DFT results

| compound | symmetry | theory | result | experiment |
|---|---|---|---|---|
| MnNiSb₂ | P-3m1 | DFT-r2SCAN | energy above the hull (EAH) 74 meV per atom; cohesive energy of the solid 3.45 eV/atom; density of states at the Fermi energy 0.57 per eV per atom; bare Sommerfeld coefficient 5.36 mJ/(mol K²); ρ_calc 7.69 g/cm³; ΔE_f with SOC -0.210 eV/atom | - |
| BaAg₃Te₃ | P6₃/m | r2SCAN+rVV10 | energy above the hull (EAH) 103 meV per atom; cohesive energy of the solid 3.32 eV/atom; density of states at the Fermi energy 0.60 per eV per atom; bare Sommerfeld coefficient 9.87 mJ/(mol K²); ρ_calc 6.16 g/cm³; ΔE_f with SOC -0.577 eV/atom | - |
| CaScCu₂Si₂ | P-3m1 | DFT-r2SCAN | energy above the hull (EAH) 0.0 meV per atom; cohesive energy of the solid 4.45 eV/atom; density of states at the Fermi energy 0.46 per eV per atom; bare Sommerfeld coefficient 6.48 mJ/(mol K²); ρ_calc 4.22 g/cm³ | - |
| Ba₆Pd₂P | Pnnm | DFT-r2SCAN | energy above the hull (EAH) 54 meV per atom; cohesive energy of the solid 3.24 eV/atom; density of states at the Fermi energy 0.53 per eV per atom; bare Sommerfeld coefficient 11.16 mJ/(mol K²); ρ_calc 4.25 g/cm³ | - |
| Ba₂AgAu₃Sb₄ | P-4m2 | r2SCAN+rVV10 | energy above the hull (EAH) 4 meV per atom; cohesive energy of the solid 3.68 eV/atom; density of states at the Fermi energy 0.38 per eV per atom; bare Sommerfeld coefficient 8.9 mJ/(mol K²); ρ_calc 9.17 g/cm³; ΔE_f with SOC -0.655 eV/atom | - |
| ScMgAg₃ | Cmcm | DFT-r2SCAN | energy above the hull (EAH) 36 meV per atom; cohesive energy of the solid 3.09 eV/atom; density of states at the Fermi energy 0.51 per eV per atom; bare Sommerfeld coefficient 6.00 mJ/(mol K²); ρ_calc 7.09 g/cm³ | - |
| ZrTaFeRu | P4mm | DFT-r2SCAN | energy above the hull (EAH) 87 meV per atom; cohesive energy of the solid 6.47 eV/atom; density of states at the Fermi energy 0.47 per eV per atom; bare Sommerfeld coefficient 4.44 mJ/(mol K²); ρ_calc 11.18 g/cm³; ΔE_f with SOC -0.324 eV/atom | - |
| FeNi | Pmma | DFT-r2SCAN | energy above the hull (EAH) 40 meV per atom; cohesive energy of the solid 4.72 eV/atom; density of states at the Fermi energy 0.51 per eV per atom; bare Sommerfeld coefficient 2.42 mJ/(mol K²); ρ_calc 8.45 g/cm³ | FeNi (tetrataenite, P4/mmm): density = 8.275 g/cm³ (calculated from cell) |
| MgCoRuGe | F-43m | DFT-r2SCAN | energy above the hull (EAH) 166 meV per atom; cohesive energy of the solid 4.26 eV/atom; density of states at the Fermi energy 0.28 per eV per atom; bare Sommerfeld coefficient 2.68 mJ/(mol K²); ρ_calc 8.14 g/cm³ | - |
| Ti6Si2S | P-62m | DFT-r2SCAN | energy above the hull (EAH) 2 meV per atom; cohesive energy of the solid 5.37 eV/atom; density of states at the Fermi energy 0.65 per eV per atom; bare Sommerfeld coefficient 13.77 mJ/(mol K²); ρ_calc 4.60 g/cm³ | - |
| Pt₂O₃ | Cmmm | DFT-r2SCAN | energy above the hull (EAH) 124 meV per atom; cohesive energy of the solid 4.44 eV/atom; density of states at the Fermi energy 0.34 per eV per atom; bare Sommerfeld coefficient 3.95 mJ/(mol K²); ρ_calc 12.34 g/cm³; ΔE_f with SOC -0.477 eV/atom | - |
| Ti4NiSb2 | I4/mcm | DFT-r2SCAN | energy above the hull (EAH) 41 meV per atom; cohesive energy of the solid 4.59 eV/atom; density of states at the Fermi energy 0.51 per eV per atom; bare Sommerfeld coefficient 8.40 mJ/(mol K²); ρ_calc 6.33 g/cm³; ΔE_f with SOC -0.520 eV/atom | - |